{"formula": "AlMo4NbPt2", "sg": "P-4m2", "xc": "r²SCAN+SOC", "cell volume V [Å³]": 125.4, "number of formula units Z": 1, "volume per atom [Å³]": 15.67}
{"formula": "W2Ir3Ru3", "sg": "P-3m1", "xc": "MACE-MPA-0 (machine-learned potential)", "cell volume V (16 atoms) [Å³]": 234.2}
{"formula": "O8Ta2TiV", "sg": "P2/m", "xc": "DFT-PBEsol", "cell volume V [Å³]": 132.2, "number of atoms in the cell": 12, "volume per atom [Å³]": 11.02}
{"formula": "ordered BeSe0.5Te0.5", "sg": "P-4m2", "xc": "SCAN", "cell volume V [Å³]": 78.92, "number of atoms in the cell": 4, "volume per atom [Å³]": 19.73}
{"formula": "N3Ti2Zr", "sg": "Immm", "xc": "DFT-PBE", "cell volume V [Å³]": 126.3, "number of atoms in the cell": 12}
{"formula": "BiO8P2Sm", "sg": "P21", "xc": "DFT-r2SCAN", "cell volume V [Å³]": 291.4, "number of formula units Z": 2}
{"formula": "Ni3Zn22", "sg": "C2/m", "xc": "DFT-r2SCAN", "cell volume V (Z = 2) [Å³]": 680.0}
{"formula": "Al5As4Bi3In2", "sg": "R3m", "xc": "DFT-HSE06", "cell volume V (hexagonal axes) [Å³]": 1183, "number of formula units Z": 3, "volume per atom [Å³]": 28.16}
{"formula": "BaHfIrAl", "sg": "F-43m", "xc": "OFR2", "cell volume V [Å³]": 318.8, "number of atoms in the cell": 16, "volume per atom [Å³]": 19.92}
{"formula": "half-Heusler HfPbPt", "xc": "DFT-r2SCAN", "cell volume V [Å³]": 266.4, "number of atoms in the cell": 12}
{"formula": "Co2Cr3FeO8", "sg": "R-3m", "xc": "DFT-PBE", "remark": "not the ground state", "cell volume V (hexagonal axes) [Å³]": 433.7, "number of atoms in the cell": 42}
{"formula": "Nb2S5", "sg": "I4/mmm", "xc": "SevenNet-l3i5 (machine-learned potential)", "remark": "doubtful: it relaxed to a cell whose proportions differ from the given one's by over 8%", "cell volume V [Å³]": 495.8, "number of formula units Z": 2}
{"formula": "Cu4InSn", "sg": "F-43m", "xc": "vdW-DF-cx", "cell volume V (Z = 4) [Å³]": 360.9, "volume per atom [Å³]": 15.04}
{"formula": "Co2InZr", "sg": "Fm-3m", "xc": "DFT-r2SCAN", "cell volume V (16 atoms) [Å³]": 249.9, "volume per atom [Å³]": 15.62}
{"formula": "FInRa2Sb2", "sg": "P-4m2", "xc": "r²SCAN+rVV10", "cell volume V (6 atoms) [Å³]": 196.7, "volume per atom [Å³]": 32.79}
{"formula": "CsNaRbSb", "sg": "P-3m1", "xc": "r²SCAN+rVV10", "cell volume V [Å³]": 339.4, "number of atoms in the cell": 8}
{"formula": "Ge2P6SiZn3", "sg": "C2", "xc": "DFT-HSE06", "cell volume V (24 atoms) [Å³]": 472.0}
{"formula": "Ag2ZnGeS4", "sg": "I-42m", "xc": "PET-MAD-S 1.6 (machine-learned potential)", "cell volume V (16 atoms) [Å³]": 343.2}
{"formula": "Cl6Ta2Zn", "sg": "C2/m", "xc": "rev-vdW-DF2", "cell volume V [Å³]": 366.6, "number of atoms in the cell": 18}
{"formula": "macedonite (O3PbTi)", "xc": "DFT-PBEsol", "cell volume V (Z = 1) [Å³]": 63.60}
{"formula": "Pb2Se3Sr", "sg": "Immm", "xc": "PET-OMat-S (machine-learned potential)", "cell volume V [Å³]": 366.7, "number of formula units Z": 2, "volume per atom [Å³]": 30.55}
{"formula": "L10 GaMn", "sg": "P4/mmm", "xc": "DFT-r2SCAN", "cell volume V (2 atoms) [Å³]": 28.24}
{"formula": "SbSn3", "sg": "I-42d", "xc": "SevenNet-0 (machine-learned potential)", "cell volume V [Å³]": 464.7, "number of formula units Z": 4}
{"formula": "CaSr2Zn3", "sg": "P4/mmm", "xc": "DFT-PBEsol", "cell volume V (6 atoms) [Å³]": 158.4, "volume per atom [Å³]": 26.40}